Calculations on ZrCoSn (11-21) [P-62m, No. 189] with DFT-r2SCAN yield an adsorption energy of intact H2O (r²SCAN) of -0.92 eV.